First-principles data

Mn2Pd2Ni3 (C2/m) by v2-sregTM (remark: another spin order may be lower) => total magnetic moment 9.98 μB per formula unit
In4GeS4 (Pa-3) by r²SCANh => total magnetic moment 0.00 μB per formula unit
LiMgAlF6 (P312) by DFT-HSE06 => total magnetic moment 0.00 μB per formula unit
La3LuCo4Sn2 (Amm2) by SOGGA (remark: another spin order may be lower) => total magnetic moment 1.29 μB per formula unit
CsNaCa2Re2O10 (P2_1/m) by DFT-r2SCAN => total magnetic moment 0.00 μB per formula unit
Co5AsO8 (R-3m) by r²SCAN+U => total magnetic moment 2.00 μB per formula unit
RbCuPdF5 (Imma) by r²SCAN+U => total magnetic moment 0.00 μB per formula unit
Ba24Ge7ReO40 (I-4m2) by r²SCANh (remark: the magnetic order is undecided) => total magnetic moment 3.00 μB per formula unit